Crystal; Space group; Functional; Result
Mo4 Nd2 O15; No. 2; r2SCAN; "volume of the conventional unit cell 998.5 Å³; number of atoms in the cell 63"
Hf2Zr2Zn2In5; Pm; r2SCAN+SOC; "volume of the conventional unit cell 226.4 Å³; number of formula units Z 1"
S1 Sb2 Te2; No. 160; PBE+D3(BJ); "volume of the conventional unit cell (hexagonal axes, 15 atoms) 426.8 Å³; volume per atom 28.46 Å³"
Bi3 Ca2 Cs3 Sr1; No. 59; PBE; "volume of the conventional unit cell 865.3 Å³; number of atoms in the cell 18"
RhAu2Zn3; P4/mmm; PET-OMat-S (machine-learned potential); "volume of the conventional unit cell 92.49 Å³; number of formula units Z 1"
Ni5SiAs; P4/mmm; HSE06; "volume of the conventional unit cell 80.36 Å³; number of atoms in the cell 7; volume per atom 11.48 Å³"
Al2 Ga1 P3; No. 156; PBEsol; "volume of the conventional unit cell (6 atoms) 122.1 Å³; volume per atom 20.34 Å³"
Au1 Bi1 Cl4; No. 65; revPBE+D3(BJ); "volume of the conventional unit cell 340.2 Å³; number of atoms in the cell 12"
Ca1 In1; No. 221; MACE-MPA-0 (machine-learned potential); "volume of the conventional unit cell 57.89 Å³; number of formula units Z 1"
HfZnGa2; P4/mmm; PBEsol; "volume of the conventional unit cell 64.20 Å³; number of atoms in the cell 4; volume per atom 16.05 Å³"
Cd4 S1 Se2 Te1; No. 121; r2SCAN; "volume of the conventional unit cell 471.0 Å³; number of formula units Z 2; volume per atom 29.44 Å³"
Hf1 I6 In2; No. 14; r2SCAN+rVV10; "volume of the conventional unit cell 699.7 Å³; number of formula units Z 2"
As4 Br1 K1 O6; No. 191; PET-MAD-S 1.6 (machine-learned potential); volume of the conventional unit cell (12 atoms) 217.2 Å³
CdIn2S4; Fd-3m; rev-vdW-DF2; "volume of the conventional unit cell 1309 Å³; number of atoms in the cell 56"
HfSnS4; P-4m2; PBEsol; volume of the conventional unit cell (Z = 1) 124.9 Å³
Mg2 Pt23 Ti3; No. 166; r2SCAN; "volume of the conventional unit cell (hexagonal axes) 1273 Å³; number of formula units Z 3; volume per atom 15.15 Å³"
Ge1 Mo1 Zr1; No. 62; r2SCAN; volume of the conventional unit cell (Z = 4) 209.5 Å³
Co2 Nb1 Ta2 W1; No. 42; r2SCAN; "volume of the conventional unit cell 359.0 Å³; number of formula units Z 4"
C2 Fe1 V2; No. 36; SevenNet-l3i5 (machine-learned potential); "volume of the conventional unit cell 186.5 Å³; number of atoms in the cell 20"
Ag1 Al2 O4 Pd1; No. 166; r2SCAN; "volume of the conventional unit cell (hexagonal axes, Z = 3) 256.3 Å³; volume per atom 10.68 Å³"
Mo2 O8 Pb1 Sr1; No. 82; HSE06; "volume of the conventional unit cell 359.5 Å³; number of formula units Z 2"
Co2 Cu7; No. 162; MACE-MPA-0 (machine-learned potential); "volume of the conventional unit cell (9 atoms) 105.6 Å³; volume per atom 11.73 Å³"
As1 In6 P5; No. 115; GFN1-xTB (tight binding); "volume of the conventional unit cell 322.1 Å³; number of atoms in the cell 12"
B1 K3 P2; No. 15; r2SCAN+rVV10; volume of the conventional unit cell (24 atoms) 679.7 Å³
CsLiZnSe2; I-4m2; PET-OMAD-S (machine-learned potential); "volume of the conventional unit cell 248.0 Å³; number of atoms in the cell 10"
KRbNa2Cd2Te4; C222; vdW-DF-cx; "volume of the conventional unit cell 672.2 Å³; number of formula units Z 2"
RbAuH2S2; Pm; PBEsol; "volume of the conventional unit cell 127.1 Å³; number of atoms in the cell 6"
Bi1 La1 O1 Te2; No. 129; PBEsol; "volume of the conventional unit cell 284.3 Å³; number of atoms in the cell 10"
B3 Li6 O9 Y1; No. 14; r2SCAN; "volume of the conventional unit cell 747.8 Å³; number of formula units Z 4; volume per atom 9.840 Å³"
Ag1 Ga2 Ti1; No. 119; PBE; volume of the conventional unit cell (Z = 2) 133.9 Å³
Ac1 P1 S1; No. 62; r2SCAN+rVV10; volume of the conventional unit cell (Z = 8) 607.9 Å³
Ho2AlGe2; Immm; r2SCAN; "volume of the conventional unit cell (Z = 2) 208.8 Å³; volume per atom 20.88 Å³"